Calculated properties

compound & symmetry & system & theory & remark & result \\
\hline
Mg₂RuGa₃ & #166 & - & PBEsol & - & density of states within about 0.2 eV of the Fermi level 0.381 states/eV per atom; shear modulus (Hill average) 61.53 GPa; Young's modulus (Hill average) 153.9 GPa; elastic constant C11 159.6 GPa; elastic constant C12 57.68 GPa; elastic constant C13 67.27 GPa \\
Mg₂RhNiSb₂ & #72 & - & HSE06 & doubtful: it includes the strain energy of another functional's geometry & energy of formation -0.56 eV per atom \\
Au4Al & P213 & - & r²SCAN & - & colour CIELAB (L*) 86; colour CIELAB (a*) 0.00; colour CIELAB (b*) 2; colour CIELAB (C*) 2 \\
Zn4O3S & I-42m & - & r²SCAN & no self-trapped carrier was found & hole self-trapping energy 0.00 eV \\
Hf5ZrAl3 & P63/mcm & - & r²SCAN & - & absorption of a small sphere in water (400 to 700 nm) 12 μm²/μm³; absorption of a small sphere in water (700 to 1350 nm) 5.0 μm²/μm³ \\
InAl3N4 & Cm & interstitial Al, in equilibrium with the phases into which the crystal would decompose & r2SCAN with HSE06 band edges & further charges may be stable & formation energy with Fermi level in mid gap 5.64 eV \\
CsLiRuF₆ & #149 & - & r²SCAN & - & other spins edge below the valence band top 0.76 eV; other spins edge above the conduction band bottom 1.77 eV \\
C₄H₃KO₄ & #57 & - & r2SCAN+rVV10 & - & energy above hull 183 meV/atom; cohesive energy 5.10 eV/atom; density 1.90 g/cm³ \\